DFT results

Y₃ScO₆ in Ia3̄, #206, conduction electrons by HSE06 + spin-orbit coupling -> Seebeck coefficient (1e+18 cm⁻³ doping, 300 K) -435 uV/K, Seebeck coefficient (1e+19 cm⁻³ doping, 300 K) -242 uV/K, Seebeck coefficient (1e+20 cm⁻³ doping, 300 K) -86 uV/K, Seebeck coefficient (1e+21 cm⁻³ doping, 300 K) -24 uV/K
Ag₂HgSnTeS₃ in Cm, #8, hole carriers by r²SCAN + spin-orbit coupling (remark: The undoped crystal's own electrons and holes change the coefficient by 10 μV/K or more up to 10¹⁹ per cm³ at 300 K, up to 10²⁰ at 600 K and up to 10²⁰ at 900 K, and the second set's often at heavier doping and lower temperature too. Those values, of which some even have their sign reversed, hang on the gap, and on giving electrons and holes the same relaxation time. r2SCAN usually makes a gap too narrow. HSE06 gives these bands a gap of 0.66 eV) -> Seebeck coefficient (1e+18 cm⁻³ doping, 300 K) 99 uV/K, Seebeck coefficient (1e+19 cm⁻³ doping, 300 K) 376 uV/K, Seebeck coefficient (1e+20 cm⁻³ doping, 300 K) 202 uV/K, Seebeck coefficient (1e+21 cm⁻³ doping, 300 K) 55 uV/K